{"formula": "BaCaP4O12", "sg": "No. 14", "case": "temperature: 300 K", "xc": "r2SCAN meta-GGA", "median speed (heat carriers) [km/s]": 1.9}
{"formula": "(1 1 0)-oriented Ni5Cu surface", "sg": "No. 123", "case": "film thickness 6.9 Å", "xc": "HSE06 hybrid DFT", "remark": "doubtful: it includes the strain energy of another functional's geometry", "surface energy [J/m²]": 1.10}
{"formula": "amorphous Si7H3 (density 1.919 g/cm³)", "xc": "r2SCAN+rVV10", "remark": "a learned potential made the glass; this method failed its lab check; its conductivities tend to be low", "Allen-Feldman thermal conductivity at 300 K [W/(m K)]": 0.482, "thermal diffusivity at 300 K [mm²/s]": 0.298}
{"formula": "Cu2BeSiSe4", "sg": "No. 121", "case": "Be on the Cu site (BeCu), at the allowed chemical potentials that minimize its formation energy", "xc": "r2SCAN with HSE06 band edges", "remark": "further charges may be stable", "formation energy with Fermi level at valence band top (charge +1) [eV]": 0.09}
{"formula": "Mn4Ta2O9", "sg": "No. 9", "xc": "r2SCAN+U", "electron density of states mass [m_e]": 6.0, "effective density of conduction states at 300 K [per cm³]": 3.7e+20, "distance to the next conduction band of its spin [eV]": 0.01, "hole mass [m_e]": 9.9, "hole density of states mass [m_e]": 9.4, "effective density of valence states at 300 K [per cm³]": 7.2e+20}
{"formula": "La3Pt2AgIn3", "sg": "P-62m", "xc": "r2SCAN meta-GGA", "bulk modulus [GPa]": 83}
{"formula": "C", "sg": "Fd-3m", "case": "Mo migration by the interstitial mechanism, diamond-cubic, charge 0", "xc": "HSE06 hybrid DFT", "remark": "At the highest saddle the closed shell isn't the lowest electronic state", "migration barrier (in all three dimensions) [eV]": 4.31}
{"formula": "CdIn2GeN4", "sg": "I-42m", "xc": "r2SCAN meta-GGA", "hole mass (in the ab plane) [m_e]": 1.1, "hole mass (along c) [m_e]": 0.70}